{"compound": "triclinic barium iridium oxide BaIrO5", "space_group": "P-1, No. 2", "method": "r²SCAN shifted to the HSE06 gap", "refractive index at 589 nm in a direction 21° from the a axis": 2.77, "principal refractive index at 589 nm (33° from b)": 3.25, "n(589 nm) at 36° from c": 4.87}
{"compound": "trigonal lithium gallium uranium bromide LiGaUBr6", "space_group": "P-31c, No. 163", "method": "r²SCAN+U shifted to the HSE06 gap", "no(589 nm)": 2.04, "real part of the refractive index for E ∥ c at 589 nm": 2.05}
{"compound": "monoclinic As8 O18 Zr1", "space_group": "C2/c, No. 15", "method": "r²SCAN shifted to the HSE06 gap", "nb(589 nm)": 1.88, "n(589 nm) at 30° from c": 1.90, "refractive index at 589 nm in a direction 38° from the a axis": 1.93}
{"compound": "monoclinic terbium dysprosium chloride TbDyCl3", "space_group": "C2/m, No. 12", "method": "r²SCAN+rVV10 shifted to the HSE06 gap", "refractive index at 589 nm in a direction 8° from the a axis": 1.95, "n(589 nm) nearly ⊥ ab": 2.64, "nb(589 nm)": 3.90}
{"compound": "monoclinic bismuth gallium zirconium oxide BiGaZrO5", "space_group": "C2/c, No. 15", "method": "r²SCAN shifted to the HSE06 gap", "n(589 nm) at 20° from c": 2.21, "nb(589 nm)": 2.28, "refractive index at 589 nm in a direction 43° from the a axis": 2.30}
{"compound": "C10H10Br2Cl6N2Sn", "space_group": "P21/c", "method": "r²SCAN+rVV10 shifted to the HSE06 gap", "n(589 nm) at 9° from c": 1.79, "nb(589 nm)": 1.85, "n(589 nm) nearly ⊥ bc": 1.86}
{"compound": "orthorhombic rubidium gadolinium manganese selenide RbGdMnSe3", "space_group": "Cmcm, No. 63", "method": "r²SCAN+rVV10 shifted to the HSE06 gap", "index of refraction for a-polarized light (589 nm)": 2.48, "nb(589 nm)": 2.26, "real part of the refractive index for E ∥ c at 589 nm": 2.51}
{"compound": "monoclinic CdC4O4·2H2O", "space_group": "P21/c, No. 14", "method": "r²SCAN+rVV10 shifted to the HSE06 gap", "n(589 nm) nearly ⊥ ab": 1.55, "nb(589 nm)": 2.01, "refractive index at 589 nm in a direction 5° from the a axis": 2.02}
{"compound": "Rb2RuBr2F4", "space_group": "P-1", "method": "r²SCAN shifted to the HSE06 gap", "refractive index at 589 nm nearly normal to the ac plane": 1.65, "refractive index at 589 nm in a direction 32° from the a axis": 1.67, "n(589 nm) at 38° from c": 2.04}
{"compound": "orthorhombic O6 P2 Sn1", "space_group": "Pbca, No. 61", "method": "r²SCAN+rVV10 shifted to the HSE06 gap", "index of refraction for a-polarized light (589 nm)": 1.74, "nb(589 nm)": 1.75, "real part of the refractive index for E ∥ c at 589 nm": 1.71}
{"compound": "Sr3La2UAs6", "space_group": "C2/m", "method": "r²SCAN+rVV10 shifted to the HSE06 gap", "n(589 nm) nearly ⊥ ab": 3.28, "refractive index at 589 nm in a direction 4° from the a axis": 4.22, "nb(589 nm)": 4.37}
{"compound": "monoclinic radium bismuth americium oxide Ra2BiAmO6", "space_group": "C2/m, No. 12", "method": "r²SCAN shifted to the HSE06 gap", "n(589 nm) at 54° from c": 2.73, "nb(589 nm)": 2.92, "refractive index at 589 nm in a direction 19° from the a axis": 4.78}
{"compound": "Ba2P2S6", "space_group": "P21/c", "method": "r²SCAN+rVV10 shifted to the HSE06 gap", "nb(589 nm)": 2.24, "refractive index at 589 nm in a direction 49° from the a axis": 2.30, "n(589 nm) at 16° from c": 2.36}
{"compound": "K3Y2PuO6", "space_group": "C2/m", "method": "r²SCAN shifted to the HSE06 gap", "n(589 nm) nearly ⊥ ab": 1.81, "refractive index at 589 nm in a direction 7° from the a axis": 1.94, "nb(589 nm)": 1.95}
{"compound": "monoclinic Cd1 F1 O3 Ta1", "space_group": "P21/m, No. 11", "method": "r²SCAN shifted to the HSE06 gap", "refractive index at 589 nm in a direction 8° from the a axis": 1.86, "nb(589 nm)": 1.90, "n(589 nm) nearly ⊥ ab": 1.99}
{"compound": "trigonal potassium actinium chromium oxide KAcCr2O8", "space_group": "P-3m1, No. 164", "method": "r²SCAN shifted to the HSE06 gap", "no(589 nm)": 1.91, "real part of the refractive index for E ∥ c at 589 nm": 1.96}
{"compound": "monoclinic cesium sodium selenide Cs2NaSe2", "space_group": "C2/m, No. 12", "method": "r²SCAN+rVV10 shifted to the HSE06 gap", "nb(589 nm)": 2.08, "refractive index at 589 nm in a direction 49° from the a axis": 2.15, "n(589 nm) at 25° from c": 2.43}
{"compound": "KNaRuCl6", "space_group": "P-31c", "method": "r²SCAN+rVV10 shifted to the HSE06 gap", "no(589 nm)": 1.76, "real part of the refractive index for E ∥ c at 589 nm": 1.75}
{"compound": "scheelite-type GdVO4", "method": "r²SCAN shifted to the HSE06 gap", "no(589 nm)": 2.28, "real part of the refractive index for E ∥ c at 589 nm": 2.17}
{"compound": "rhombohedral O24 P6 Sb3 W1", "space_group": "R3, No. 146", "method": "r²SCAN+U shifted to the HSE06 gap", "no(589 nm)": 1.73, "real part of the refractive index for E ∥ c at 589 nm": 1.69}
{"compound": "monoclinic rubidium promethium terbium oxide Rb2PmTbO4", "space_group": "P2/m, No. 10", "method": "r²SCAN shifted to the HSE06 gap", "RI (λ = 589 nm, ⊥ ab plane)": 1.82, "nb(589 nm)": 1.90, "index of refraction for a-polarized light (589 nm)": 1.90}
{"compound": "SrSe4Br6", "space_group": "P-1", "method": "r²SCAN+rVV10 shifted to the HSE06 gap", "refractive index at 589 nm in a direction 28° from the a axis": 2.70, "principal refractive index at 589 nm (26° from b)": 3.01, "n(589 nm) at 12° from c": 3.16}
{"compound": "hexagonal lanthanum zinc antimonide LaZn3Sb3", "space_group": "P63/mmc, No. 194", "method": "r²SCAN+rVV10 shifted to the HSE06 gap", "no(589 nm)": 5.08, "real part of the refractive index for E ∥ c at 589 nm": 4.42}
{"compound": "laurionite-type Ba(OH)I", "method": "r²SCAN+rVV10 shifted to the HSE06 gap", "index of refraction for a-polarized light (589 nm)": 1.91, "nb(589 nm)": 1.94, "real part of the refractive index for E ∥ c at 589 nm": 1.90}